Computed values

crystal & symmetry & functional & electronic heat capacity coefficient γ [mJ/(mol K²)] \\
\hline
Co$_3$ZrSc$_2$ & P4/mmm & PBEsol+DMFT & 22.320 \\